DFT results

Task: estimate the r²SCAN+rVV10 result for orthorhombic AsBa3Bi (Cmmm, orthorhombic).
Answer: density of states at the Fermi energy 0.014 per eV per atom